## SrPdIn4 (Cmcm), element: In
r2SCAN, initial state alone results
average In 3d5/2 binding energy in the initial-state approximation: 443.71 eV
range of initial-state In 3d5/2 binding energies across sites: 0.07 eV